Calculations on the (001) surface of SrAl2O4 (C2) with band alignment (HSE06, as a correction to r2SCAN) (remark: from the mean of two faces 1.6 eV apart) yield an E<sub>CBM</sub> − E<sub>CBM</sub>(GaN) at the HSE06 level of 1.52 eV, a HSE06 valence band offset (hole barrier) from GaN of 1.18 eV and a limiting band-offset barrier for carriers from GaN at the most stable face (HSE06) of 1.18 eV.